Simulation summary

Q: What does r2SCAN + SOC give for electrons in Ca(OH)2 (C2/c)?
A: The 900 K Seebeck coefficient when doped to 1e+18 carriers per cubic centimeter is -546 μV/K, the 900 K Seebeck coefficient when doped to 1e+19 carriers per cubic centimeter is -349 μV/K and the 900 K Seebeck coefficient when doped to 1e+20 carriers per cubic centimeter is -166 μV/K.